Simulation summary

With r²SCAN, we obtain for Cd2Hg3Se5 [I-4m2, no. 119] a unit cell volume of 585.4 Å³ and a number of formula units Z of 2. Calculations on MnScN2 [Pmc21, no. 26] with r²SCAN yield a unit cell volume of 335.4 Å³ and a number of atoms in the cell of 32. With r2SCAN+rVV10, we obtain for CsScHf3Te2S6 [P-3m1] a unit cell volume of 399.9 Å³ and a number of formula units Z of 1. With HISS, we obtain for CaCu4As2 [R-3m, no. 166] a unit cell volume (hexagonal axes, 21 atoms) of 340.2 Å³ and a volume per atom of 16.20 Å³.